Simulation summary

[r2SCAN+rVV10] In2SiTe (I-42d): B/G ratio = 2.18, longitudinal sound velocity = 3.92 km s⁻¹, vt = 2.09 km s⁻¹, average sound speed v_avg = 2.33 km s⁻¹, θD = 220 K, glass limit of κ_lat = 0.45 W/(m·K)
[DFT-r2SCAN] Rh2TiGe (I4/mmm, #139) (remark: metallic, and in good metals electrons carry most of the heat): B/G ratio = 2.83, longitudinal sound velocity = 5.83 km s⁻¹, vt = 2.86 km s⁻¹, average sound speed v_avg = 3.21 km s⁻¹, θD = 396 K, glass limit of κ_lat = 1.1 W/(m·K)
[DFT-r2SCAN] La2Pd4Ge3As (P4mm, #99) (remark: metallic, and in good metals electrons carry most of the heat): B/G ratio = 2.55, longitudinal sound velocity = 4.51 km s⁻¹, vt = 2.29 km s⁻¹, average sound speed v_avg = 2.56 km s⁻¹, θD = 283 K, glass limit of κ_lat = 0.70 W/(m·K)
[DFT-r2SCAN] Ba2Cu7(AsO4)6 (P-1, #2): B/G ratio = 2.10, longitudinal sound velocity = 5.08 km s⁻¹, vt = 2.74 km s⁻¹, average sound speed v_avg = 3.06 km s⁻¹, θD = 389 K, glass limit of κ_lat = 1.1 W/(m·K)
[DFT-r2SCAN] SrAg6Al4 (P-6m2) (remark: metallic, and in good metals electrons carry most of the heat): B/G ratio = 2.96, longitudinal sound velocity = 4.17 km s⁻¹, vt = 2.01 km s⁻¹, average sound speed v_avg = 2.26 km s⁻¹, θD = 252 K, glass limit of κ_lat = 0.64 W/(m·K)
[r2SCAN+rVV10] TlAlS2 (C2/c, #15): B/G ratio = 3.25, longitudinal sound velocity = 3.36 km s⁻¹, vt = 1.57 km s⁻¹, average sound speed v_avg = 1.76 km s⁻¹, θD = 181 K, glass limit of κ_lat = 0.43 W/(m·K)
[r2SCAN+rVV10] C4H6CuO6 (P21/c): B/G ratio = 1.28, longitudinal sound velocity = 3.87 km s⁻¹, vt = 2.39 km s⁻¹, average sound speed v_avg = 2.64 km s⁻¹, θD = 381 K, glass limit of κ_lat = 1.1 W/(m·K)
[DFT-r2SCAN] SrAl2S4 (Cccm, #66): B/G ratio = 1.60, longitudinal sound velocity = 5.23 km s⁻¹, vt = 3.05 km s⁻¹, average sound speed v_avg = 3.39 km s⁻¹, θD = 351 K, glass limit of κ_lat = 0.76 W/(m·K)
[DFT-r2SCAN] V3Cr2B6 (Cmmm, #65) (remark: metallic, and in good metals electrons carry most of the heat): B/G ratio = 1.25, longitudinal sound velocity = 10.4 km s⁻¹, vt = 6.46 km s⁻¹, average sound speed v_avg = 7.12 km s⁻¹, θD = 1046 K, glass limit of κ_lat = 3.2 W/(m·K)
[DFT-r2SCAN] La4O4SeS2 (Amm2, #38): B/G ratio = 2.38, longitudinal sound velocity = 4.83 km s⁻¹, vt = 2.51 km s⁻¹, average sound speed v_avg = 2.80 km s⁻¹, θD = 305 K, glass limit of κ_lat = 0.73 W/(m·K)
[r2SCAN+rVV10] BeTe (R-3m, #166): B/G ratio = 1.56, longitudinal sound velocity = 3.34 km s⁻¹, vt = 1.97 km s⁻¹, average sound speed v_avg = 2.18 km s⁻¹, θD = 226 K, glass limit of κ_lat = 0.49 W/(m·K)
[r2SCAN+rVV10] CsAuTe (Pmma, #51): B/G ratio = 2.30, longitudinal sound velocity = 2.02 km s⁻¹, vt = 1.06 km s⁻¹, average sound speed v_avg = 1.19 km s⁻¹, θD = 104 K, glass limit of κ_lat = 0.20 W/(m·K)
[r2SCAN+rVV10] C16H11OCl (P1, #1): B/G ratio = 2.61, longitudinal sound velocity = 3.52 km s⁻¹, vt = 1.77 km s⁻¹, average sound speed v_avg = 1.99 km s⁻¹, θD = 276 K, glass limit of κ_lat = 0.86 W/(m·K)
[DFT-r2SCAN] La5Au2C2 (Pbam, #55) (remark: metallic, and in good metals electrons carry most of the heat): B/G ratio = 2.67, longitudinal sound velocity = 3.11 km s⁻¹, vt = 1.55 km s⁻¹, average sound speed v_avg = 1.74 km s⁻¹, θD = 174 K, glass limit of κ_lat = 0.39 W/(m·K)
[DFT-r2SCAN] ScZr3P4 (P2/c, #13) (remark: metallic, and in good metals electrons carry most of the heat): B/G ratio = 1.63, longitudinal sound velocity = 6.95 km s⁻¹, vt = 4.04 km s⁻¹, average sound speed v_avg = 4.48 km s⁻¹, θD = 504 K, glass limit of κ_lat = 1.2 W/(m·K)
[DFT-r2SCAN] NaZnP (P4/nmm, #129): B/G ratio = 1.64, longitudinal sound velocity = 5.02 km s⁻¹, vt = 2.91 km s⁻¹, average sound speed v_avg = 3.23 km s⁻¹, θD = 363 K, glass limit of κ_lat = 0.86 W/(m·K)
[DFT-r2SCAN] Sr5Mo2N7 (P-1, #2): B/G ratio = 2.06, longitudinal sound velocity = 4.93 km s⁻¹, vt = 2.68 km s⁻¹, average sound speed v_avg = 2.99 km s⁻¹, θD = 340 K, glass limit of κ_lat = 0.84 W/(m·K)
[DFT-r2SCAN] Zr2TaCo2 (Immm, #71) (remark: metallic, and in good metals electrons carry most of the heat): B/G ratio = 3.78, longitudinal sound velocity = 4.85 km s⁻¹, vt = 2.14 km s⁻¹, average sound speed v_avg = 2.42 km s⁻¹, θD = 281 K, glass limit of κ_lat = 0.77 W/(m·K)
[DFT-r2SCAN] Zr2PdZn6 (P-3m1, #164) (remark: metallic, and in good metals electrons carry most of the heat): B/G ratio = 3.16, longitudinal sound velocity = 4.63 km s⁻¹, vt = 2.18 km s⁻¹, average sound speed v_avg = 2.46 km s⁻¹, θD = 290 K, glass limit of κ_lat = 0.79 W/(m·K)
[r2SCAN+rVV10] C11H11NO5Zn (P-1, #2): B/G ratio = 2.17, longitudinal sound velocity = 3.97 km s⁻¹, vt = 2.12 km s⁻¹, average sound speed v_avg = 2.37 km s⁻¹, θD = 329 K, glass limit of κ_lat = 0.99 W/(m·K)
[DFT-r2SCAN] melilite-type Ba2ZnGe2OS6: B/G ratio = 2.14, longitudinal sound velocity = 4.41 km s⁻¹, vt = 2.37 km s⁻¹, average sound speed v_avg = 2.64 km s⁻¹, θD = 269 K, glass limit of κ_lat = 0.59 W/(m·K)
[DFT-r2SCAN] CdSiAsP (I2_12_12_1, #24): B/G ratio = 1.96, longitudinal sound velocity = 5.27 km s⁻¹, vt = 2.90 km s⁻¹, average sound speed v_avg = 3.24 km s⁻¹, θD = 341 K, glass limit of κ_lat = 0.77 W/(m·K)
[r2SCAN+rVV10] La2CoZnTe (P4/mmm, #123) (remark: metallic, and in good metals electrons carry most of the heat): B/G ratio = 1.94, longitudinal sound velocity = 3.93 km s⁻¹, vt = 2.17 km s⁻¹, average sound speed v_avg = 2.42 km s⁻¹, θD = 246 K, glass limit of κ_lat = 0.54 W/(m·K)
[r2SCAN+U] V2(SO4)3 (C2/c): B/G ratio = 1.73, longitudinal sound velocity = 6.52 km s⁻¹, vt = 3.72 km s⁻¹, average sound speed v_avg = 4.14 km s⁻¹, θD = 542 K, glass limit of κ_lat = 1.5 W/(m·K)
[DFT-r2SCAN] BaCa3Si10O6N12 (P1): B/G ratio = 2.12, longitudinal sound velocity = 8.28 km s⁻¹, vt = 4.45 km s⁻¹, average sound speed v_avg = 4.97 km s⁻¹, θD = 645 K, glass limit of κ_lat = 1.8 W/(m·K)
[DFT-r2SCAN] LaNiZn (C2/m, #12) (remark: metallic, and in good metals electrons carry most of the heat): B/G ratio = 2.45, longitudinal sound velocity = 3.62 km s⁻¹, vt = 1.86 km s⁻¹, average sound speed v_avg = 2.09 km s⁻¹, θD = 227 K, glass limit of κ_lat = 0.55 W/(m·K)
[DFT-r2SCAN] HfTiCr4 (F-43m, #216) (remark: metallic, and in good metals electrons carry most of the heat): B/G ratio = 2.80, longitudinal sound velocity = 5.94 km s⁻¹, vt = 2.92 km s⁻¹, average sound speed v_avg = 3.28 km s⁻¹, θD = 406 K, glass limit of κ_lat = 1.1 W/(m·K)
[DFT-r2SCAN] LuAuIn (P-62m, #189) (remark: metallic, and in good metals electrons carry most of the heat): B/G ratio = 2.18, longitudinal sound velocity = 3.60 km s⁻¹, vt = 1.92 km s⁻¹, average sound speed v_avg = 2.14 km s⁻¹, θD = 229 K, glass limit of κ_lat = 0.53 W/(m·K)
[DFT-r2SCAN] AgSeO4 (P-1, #2): B/G ratio = 2.13, longitudinal sound velocity = 3.16 km s⁻¹, vt = 1.70 km s⁻¹, average sound speed v_avg = 1.89 km s⁻¹, θD = 227 K, glass limit of κ_lat = 0.59 W/(m·K)
[DFT-r2SCAN] Cs2PoF6 (P-3m1): B/G ratio = 2.04, longitudinal sound velocity = 2.71 km s⁻¹, vt = 1.48 km s⁻¹, average sound speed v_avg = 1.65 km s⁻¹, θD = 179 K, glass limit of κ_lat = 0.42 W/(m·K)
[DFT-r2SCAN] Ca3Au4In7 (C2/m, #12) (remark: metallic, and in good metals electrons carry most of the heat): B/G ratio = 2.70, longitudinal sound velocity = 3.40 km s⁻¹, vt = 1.69 km s⁻¹, average sound speed v_avg = 1.90 km s⁻¹, θD = 197 K, glass limit of κ_lat = 0.46 W/(m·K)
[DFT-r2SCAN] IrPd3Ga4 (R3) (remark: metallic, and in good metals electrons carry most of the heat): B/G ratio = 3.09, longitudinal sound velocity = 4.61 km s⁻¹, vt = 2.20 km s⁻¹, average sound speed v_avg = 2.47 km s⁻¹, θD = 301 K, glass limit of κ_lat = 0.84 W/(m·K)